Calculated properties

Q: What does r²SCAN give for PdIrLi2N (space group P4/mmm)?
A: The calculated band gap Eg is 0.00 eV.

Q: What does HSE06 give for Al7Co (space group Fm-3m)?
A: The calculated band gap Eg is 0.00 eV.